First-principles data

Formula	Symmetry	Method	Remark	Result
CsRb2UCl6	P21/c	r2SCAN+U	-	conventional cell volume 751.8 Å³; number of atoms in the cell 20; volume per atom 37.59 Å³
AgMg₂Pd	Fm3̄m	DFT (r2SCAN)	-	cell volume 268.8 Å³; number of atoms in the cell 16
HfMoO₇Te	R3	DFT (r2SCAN)	-	conventional cell volume (hexagonal axes) 577.5 Å³; number of formula units Z 3
zinc(II) selenide	P6₄22	PET-MAD-S 1.6 (machine-learned potential)	-	cell volume 123.7 Å³; number of formula units Z 3
SrZn2AlSi	C2	AM05	-	volume of the unit cell 190.9 Å³; number of formula units Z 2
Al₃CoIrNiZr₃	P6̄2m	DFT (r2SCAN)	-	volume of the unit cell 292.2 Å³; number of atoms in the cell 18; volume per atom 16.23 Å³
GeSi₃	R3m	PET-OMat-S (machine-learned potential)	-	unit-cell volume (hexagonal axes) 1015 Å³; number of formula units Z 12; volume per atom 21.14 Å³
C₃Ti₄	R3m	DFT-PBEsol	-	cell volume V (hexagonal axes, Z = 3) 237.4 Å³; volume per atom 11.30 Å³
NiP	P63/mmc	r2SCAN+rVV10	-	unit cell volume 48.84 Å³; number of formula units Z 2
BaCoSiO6	P312	DFT (LDA)	not the ground state; doubtful	volume of the unit cell (9 atoms) 111.5 Å³; volume per atom 12.38 Å³
AlCo₄Nb₃	P4/mmm	DFT (r2SCAN)	-	conventional cell volume (Z = 1) 106.1 Å³; volume per atom 13.26 Å³
Tl4Bi3Sb	I4/mmm	MS-B86bl	-	cell volume V (16 atoms) 487.8 Å³
NdNiGa2	Cmmm	r2SCAN+rVV10	-	cell volume V (Z = 4) 298.4 Å³
Ag₆Cl₁₂Rb	R3̄	r2SCAN+rVV10	-	cell volume V (hexagonal axes) 1377 Å³; number of formula units Z 3
silver(I) chromate	Cmcm	MACE-MPA-0 (machine-learned potential)	-	volume of the unit cell 416.9 Å³; number of formula units Z 4
BaS₄Sr₃	P4/mmm	AM05	-	conventional cell volume 228.6 Å³; number of formula units Z 1